We ran PBE+U on MgFe11O16 (Pmm2) and found that its volume of the unit cell is 316.4 Å³ and its number of formula units Z is 1.

When HfMo2O8 (P-3m1) is calculated with DFT (r2SCAN), the volume of the unit cell (Z = 1) is 182.4 Å³.

When 3R-InCuO2 is calculated with PET-OMAD-S (machine-learned potential), the volume of the unit cell (hexagonal axes) is 163.8 Å³ and the number of atoms in the cell is 12.

When Zn3SeTe2 (I-4m2) is calculated with DFT-PBEsol, the volume of the unit cell is 311.9 Å³, the number of formula units Z is 2 and the volume per atom is 25.99 Å³.

When YOs2P2 (I4/mmm) is calculated with DFT (r2SCAN), the volume of the unit cell (Z = 2) is 158.2 Å³.

We ran DFT (r2SCAN) on La2V2Ge3 (C2/m) and found that its volume of the unit cell (42 atoms) is 939.5 Å³.

When Cs2CuPbF6 (Fm-3m) is calculated with DFT (r2SCAN), the volume of the unit cell is 717.7 Å³, the number of atoms in the cell is 40 and the volume per atom is 17.94 Å³.

When Ta2Pd4Hg3 (C2/m) is calculated with PET-OMAD-S (machine-learned potential), the volume of the unit cell is 298.5 Å³, the number of formula units Z is 2 and the volume per atom is 16.59 Å³.

When Pd7Au (Fm-3m) is calculated with DFT-PBEsol, the volume of the unit cell (32 atoms) is 475.1 Å³.

When WTeMoO9 (Amm2) is calculated with DFT-PBE, the volume of the unit cell (24 atoms) is 334.2 Å³.

When orthorhombic perovskite MgTiO3 (Pnma) is calculated with DFT-PBEsol, the volume of the unit cell is 196.0 Å³ and the number of formula units Z is 4.

When B33 HfPt (Cmcm) is calculated with PBE0, the volume of the unit cell is 149.2 Å³ and the number of atoms in the cell is 8.

We ran r2SCAN+rVV10 on silicon(IV) sulfide (SiS2) (P6322) and found that its volume of the unit cell (12 atoms) is 333.5 Å³.

When LiAsP3O10H (C2) is calculated with DFT-PBEsol, the volume of the unit cell (Z = 2) is 529.1 Å³.

When Mg4ZnS4Se (R3m) is calculated with r2SCAN+rVV10, the volume of the unit cell (hexagonal axes, 30 atoms) is 675.6 Å³ and the volume per atom is 22.52 Å³.

When MnFeGe2 (P4/mmm) is calculated with PET-OMat-S (machine-learned potential), the volume of the unit cell (Z = 1) is 49.33 Å³.

When La2W2C3 (C2/m) is calculated with DFT (r2SCAN), the volume of the unit cell (Z = 2) is 231.0 Å³.

We ran PET-OMat-S (machine-learned potential) on Ni3AuIn2 (P6/mmm) and found that its volume of the unit cell is 103.2 Å³ and its number of atoms in the cell is 6.

When CoPt3 (Cmmm) is calculated with DFT (LDA), the volume of the unit cell is 110.6 Å³ and the number of formula units Z is 2.

When Sr2Pd5Ga5 (Pmmm) is calculated with DFT (r2SCAN), the volume of the unit cell (Z = 1) is 223.8 Å³ and the volume per atom is 18.65 Å³.

When Ba4CuO4 (P4/nmm) is calculated with DFT (r2SCAN), the volume of the unit cell (18 atoms) is 372.4 Å³ and the volume per atom is 20.69 Å³.

We ran DFT (r2SCAN) on ScW15Rh48 (Fmm2) and found that its volume of the unit cell is 3604 Å³, its number of formula units Z is 4 and its volume per atom is 14.08 Å³.

When Hg3SSe2 (P3m1) is calculated with DFT (LDA), the volume of the unit cell is 324.4 Å³ and the number of atoms in the cell is 12.

When trisilver phosphate (Ag3PO4) (I-42m) is calculated with DFT-PBEsol, the volume of the unit cell (16 atoms) is 223.6 Å³.